Computed values

When CuAlTe2 (I-42d) is measured, the band gap is 2.06 eV (approximate). At the HSE06+D3 level, CuAlTe2 in I-42d shows a calculated energy band gap of 2.3 eV.
At the r2SCAN level, Pd12Ag6Se in R-3 shows a shortest Pd–Pd distance of 2.78 Å, a distance between the nearest palladium and silver atoms of 2.79 Å and a distance between the nearest palladium and selenium atoms of 2.79 Å.
According to GW (G0W0@r2SCAN), BaLaCuO4 in I4mm has a quasi-particle pole strength at the valence band top of 0.68 and a spectral weight of the quasiparticle peak at the CBM of 0.63.
According to r2SCAN, strontium gold aluminum silicide (Sr2Au6AlSi) in R-3m, rhombohedral has a spectral extent of optical hyperbolicity of 0.00 eV and an absorptive part ε2 of the interband dielectric function averaged from 800 to 2500 nm of 35.
At the PBEsol+SOC level, the Fe-Co-Pt-Ni compound Fe4Co4PtNi in Amm2, orthorhombic (pressure: 15 GPa) shows a magnetic moment of 1.5 μB/atom.
According to r2SCAN, ZnV4C2As in P-6m2, hexagonal has a shear elastic modulus of 120 GPa, a Young modulus of 296 GPa, a Poisson ratio (ν) of 0.23, a theoretical density of 6.45 g/cc, a bulk modulus of elasticity of 182 GPa and a universal anisotropy of 0.14.
According to r2SCAN, CoRhSi in P4/nmm has a maximum local spin magnetic moment μ_spin within a sphere of 1.54 Bohr magnetons.
According to r2SCAN+rVV10, CsCdCmSe3 in Cmcm has an electron DOS effective mass of 1.4 m₀, a conduction-band effective DOS at room temperature of 4.2e+19 cm^-3, an energy separation to the next conduction band of the same spin of 0.00 eV, a hole eff. mass of 1.3 m₀, a DOS effective mass m*_DOS (holes) of 1.8 m₀ and a Nv at room temperature of 6.2e+19 cm^-3.
At the r2SCAN level, CuPaPO in P4/nmm, tetragonal shows an electronic DOS at the Fermi energy of 0.48 per eV per atom.
According to r2SCAN+rVV10 with HSE06 band edges, a Ti3O(0001) contact on cubic BN(111)B (remark: this method failed a lab check: a barrier's change between two metals on one substrate) has a φBn of 4.62 eV and a φBp of 1.18 eV.
According to rev-vdW-DF2, CdGeIn2O5 in P3m1, trigonal (remark: doubtful: the gap is so narrow that the bands may be crossed or inverted) has a calculated minimum direct band gap of 0.855 eV.
According to r2SCAN, the (112) surface of Fe2Co3Ni2 in C2/m (ending in Fe2Co3Ni2 over Fe2Co3Ni2) has an outward relaxation of surface Co atoms relative to the slab center of -0.07 Å, an outward relaxation of surface Fe atoms relative to the slab center of 0.03 Å and an outward relaxation of surface Ni atoms relative to the slab center of -0.06 Å.